Computed values

According to DFT-r2SCAN, Co$_{3}$Al (P4/mmm) has a magnetization μ_0M (r2SCAN) of 1.27 T.

At the HSE06 with spin–orbit coupling level, the junction between AlSb$_{0.3125}$As$_{0.6875}$ and In$_{0.25}$Al$_{0.5625}$Ga$_{0.1875}$As on a (001) InP substrate shows a conduction band offset (In0.25Al0.5625Ga0.1875As relative to AlSb0.3125As0.6875) of -0.152 eV, a valence band offset (AlSb0.3125As0.6875 relative to In0.25Al0.5625Ga0.1875As) of 0.115 eV, a computed bandgap of AlSb0.3125As0.6875 of 1.523 eV and a computed bandgap of In$_{0.25}$Al$_{0.5625}$Ga$_{0.1875}$As of 1.487 eV.

According to r2SCAN+rVV10, a-(Al$_{2}$O$_{3}$)$_{0.53}$(B$_{2}$O$_{3}$)$_{0.39}$(Li$_{2}$O)$_{0.08}$ (remark: a learned potential made the glass) has a density of 2.612 g/cm^3, a modulus of elasticity in tension of 93.707 GPa, an average coordination number of the cations of 3.944, an average nearest-neighbor bond length of 1.691 Å and a formation energy E$_{f}$ of -2.902 eV/atom.

At the BLYP level, ZrNiAuAl (P$\bar{6}$m2) shows a computed E$_{gap}$ of 0.0 eV.

At the DFT-r2SCAN level, Ni$_{9}$O$_{10}$ (P$\bar{1}$) shows a bulk modulus of 196 GPa.

According to DFT-r2SCAN, YFeB$_{14}$ (Imma) has a bulk modulus of 215 GPa.

According to DFT-r2SCAN, Ce$_{3}$CuS$_{6}$ (Cmc2$_{1}$) has an electron m* (∥ a) of 11 m0 and a m$_{e}$* along b of 42 m0.

According to SCAN+rVV10, Ca$_{4}$Cd$_{2}$AsPSb$_{2}$ (Cm) has a volume of 27 Å3/atom.

According to CAM-B3LYP+SOC, Mg$_{2}$Cd$_{2}$ZnSe$_{5}$ (Imm2) has a computed direct band gap of 4.681 eV.

At the r2SCAN+rVV10 level, Au3TiTe4 (P-43m) shows an optical dielectric constant (real part, 633 nm) of 6.1 and an Im(ε) at 633 nm of 17.

According to DFT-r2SCAN, a disordered solid solution of Cu$_{2}$CdSiSe$_{2}$S$_{2}$ (Pmn2$_{1}$) has a ΔH$_{mix}$ of 7.7 meV/atom, an interaction parameter of mixing Ω$_{mix}$ of 0.062 eV per shared site, a density of 4.91 g/cm^3 and a unit-cell volume increase over the Vegard value of -0.1 %.

According to DFT-r2SCAN, Ti$_{2}$Mn$_{3}$Al (P4/mmm) has an electric field gradient (EFG) V$_{zz}$ at titanium nuclei of 1.88 ×10²¹ V/m², an EFG asymmetry (Ti) of 0.00, a Ti quadrupolar coupling magnitude of 11.2 MHz, a highest Ti NQR frequency of 2.40 MHz, an electric field gradient (EFG) V$_{zz}$ at aluminum nuclei of -1.54 ×10²¹ V/m² and an EFG asymmetry (Al) of 0.00.

At the r2SCAN+rVV10 level, a neutral Pt vacancy in Fe$_{3}$PtPdNi$_{7}$ (Pmm2) (48-atom cell, from the pure elements) (remark: doubtful: it includes the strain energy of another functional's geometry) shows a formation enthalpy of 2.5 eV.

At the DFT-r2SCAN level, alpha-Ga$_{4}$GeO$_{8}$ shows a relative change in cell parameter a (%) for a relative volume change of 1% of 0.60, a percentage b-axis strain at 1% volumetric strain of 0.17 and a Δc/c (%) per 1% ΔV/V of 0.20.

According to SCAN, Hf4CdC2As (P-6m2) (remark: doubtful) has an optical constant n at 589 nm of 2.927.

At the r2SCAN+rVV10 level, PtSeS (R$\bar{3}$m) shows a pressure coefficient of the band gap dE_g/dP of -229 meV/GPa, a computed bandgap volume deformation potential α$_{V}$ of 6.90 eV, a computed logarithmic volume derivative of the minimum direct bandgap of 2.51 eV and a bulk modulus of 30.1 GPa.

According to HSE06 with spin–orbit coupling, YPS (Pnma) has a thermopower of the undoped material at 600 K assuming DOS-proportional scattering of -754 μV/K and a thermopower of the undoped material at 900 K assuming DOS-proportional scattering of -538 μV/K.

According to DFT-r2SCAN, LiHgPb$_{2}$ (R$\bar{3}$m) has an E$_{form}$ of -0.1 eV/atom.

At the DFT-PBEsol level, Pt$_{2}$Co$_{3}$Ni$_{2}$Al$_{7}$ (P2/m) shows a DOS near E$_{F}$ (about ±0.4 eV) of 0.514 states/eV per atom, a spin polarization near the Fermi level of -5.91 %, a highest spin moment of any atom of 0.538 μ_B and a ΔH$_{mix}$ relative to Pt$_{2}$Ni$_{5}$Al$_{7}$ (P2/m) and Pt$_{2}$Co$_{5}$Al$_{7}$ (P2/m) of 11.27 meV/atom.

At the DFT-HSE06 level, the (001) Mg$_{7}$NiO$_{8}$ surface (P4/mmm) (Mg$_{2}$O$_{2}$-terminated, with MgNiO$_{2}$ beneath, from the bulk band edges) shows a CBM depth below vacuum of 0.4 eV.

According to DFT-r2SCAN, ScAuSi (P2$_{1}$/m) has a mean Sc Bader volume of 11.1 Å3, a mean Au Bader volume of 22.7 Å3 and a mean Si Bader volume of 18.1 Å3.

At the DFT-r2SCAN level, the (001) surface of Fe8Co3Cu (P4/mmm) shows a surface energy σ of 2.4 J/m^2.

According to r2SCAN+rVV10, a CuAlSe$_{2}$(101)/SiO$_{2}$(100) [P4$_{1}$2$_{1}$2] stack has a minimum interfacial distance of 1.67 Å.

According to r2SCAN with HSE06 band edges, an Al self-interstitial in InAlO$_{3}$ (P6$_{3}$/mmc) (remark: further charges may be stable) has a zero-phonon energy for hole capture at a centre of charge +2 of 2.67 eV, a reorganisation energy λ for hole capture by a centre of charge +2 of 1.25 eV, an emission maximum assuming radiative hole capture by a center of charge +2 of 1.41 eV and a photoluminescence linewidth at 300 K for recombination of a valence-band hole with the defect in charge state +2 of 0.74 eV.

At the r2SCAN+rVV10 level, amorphous Hf54Si24Al11Mg11 oxide (remark: a learned potential made the glass; this method failed its lab check; its conductivities tend to be low) shows a κ$_{AF}$(300 K) of 0.734 W m-1 K-1 and a D$_{th}$ at 300 K of 0.312 mm²/s.

According to vdW-DF2, TiAl3-type Pd$_{3}$In (I4/mmm) (at 2.5 GPa) (remark: without LO-TO splitting) has a highest optical phonon frequency at Γ of 172 1/cm.

According to r2SCAN+rVV10 and r2SCAN, MgHg$_{2}$Te$_{3}$ (Cmc2$_{1}$) has a frequency of the strongest IR mode of 250 1/cm, an intensity of the strongest IR band of 200 km/mol, a total integrated IR intensity of 1066 km/mol and an ω$_{LO}$,max of 262 1/cm.

At the DFT-r2SCAN level, Ti$_{2}$Ag (I4/mmm) shows a resistivity ρ$_{a}$ at T = 300 K of 26 μΩ·cm and an electrical resistivity along the c axis at 300 K of 18 μΩ·cm.

At the HSE06 with spin–orbit coupling level, AgRhS$_{2}$ (R$\bar{3}$m) shows a thermopower of the undoped material at 900 K assuming DOS-proportional scattering of -903 μV/K.

At the r2SCAN with spin–orbit coupling level, conduction-band electrons in Ba$_{2}$InO$_{3}$Cl (P4/nmm) shows a thermoelectric power (TEP) at 600 K with doping of 1e+18 per cubic centimetre of -474 μV/K, a thermoelectric power (TEP) at 600 K with doping of 1e+19 per cubic centimetre of -281 μV/K and a thermoelectric power (TEP) at 600 K with doping of 1e+20 per cubic centimetre of -120 μV/K.

At the HSE06+D3(BJ) level, C$_{34}$H$_{28}$N$_{4}$ (C2/m) (at 3 GPa) (remark: without LO-TO splitting) shows a highest optical phonon frequency at Γ of 3292 1/cm.

At the r2SCAN+rVV10 level, La4BiSeS2 (P2/m) shows a position of the reflectivity dip of 670 nm and a dip reflectance of 19 %.